{"compound": "rhombohedral Cd2In2Se5", "space_group": "R3m, #160", "method": "r2SCAN+rVV10", "volume of the conventional unit cell (hexagonal axes) [Å³]": 2983, "number of formula units Z": 12}
{"compound": "trigonal Hf2TaZrS8", "space_group": "P3m1, #156", "method": "rVV10", "volume of the conventional unit cell [Å³]": 265.0, "number of atoms in the cell": 12}
{"compound": "ScFe2B6", "space_group": "Immm", "method": "r²SCAN", "volume of the conventional unit cell (Z = 2) [Å³]": 152.3}
{"compound": "orthorhombic TlTaF8", "space_group": "Amm2, #38", "method": "HSE", "volume of the conventional unit cell (20 atoms) [Å³]": 279.4}
{"compound": "triclinic Ag4Cu8AuP3S16", "space_group": "P1, #1", "method": "r²SCAN", "volume of the conventional unit cell [Å³]": 601.0, "number of atoms in the cell": 32}
{"compound": "Ag2CuAl", "space_group": "I-4m2", "method": "LDA", "volume of the conventional unit cell [Å³]": 115.2, "number of formula units Z": 2, "volume per atom [Å³]": 14.39}
{"compound": "rhombohedral BaZr4S8", "space_group": "R-3m, #166", "method": "r2SCAN+rVV10", "volume of the conventional unit cell (hexagonal axes) [Å³]": 1039, "number of formula units Z": 3}
{"compound": "Mg3TeS2", "space_group": "Cmc21", "method": "GGA-PBEsol", "volume of the conventional unit cell (24 atoms) [Å³]": 614.5, "volume per atom [Å³]": 25.60}
{"compound": "monoclinic In2CrTe4", "space_group": "C2/m, #12", "method": "HSE06+D3", "volume of the conventional unit cell [Å³]": 436.9, "number of formula units Z": 2}
{"compound": "alpha-quartz SiO2", "space_group": "P3121", "method": "AM05+U", "volume of the conventional unit cell [Å³]": 119.8, "number of atoms in the cell": 9}
{"compound": "tetragonal ordered Ge0.75Si0.25", "space_group": "P-4m2, #115", "method": "PET-OMat-S (machine-learned potential)", "volume of the conventional unit cell [Å³]": 183.1, "number of atoms in the cell": 8}
{"compound": "trigonal Zr7TaC4", "space_group": "P3m1, #156", "method": "HSE", "volume of the conventional unit cell (Z = 1) [Å³]": 201.1}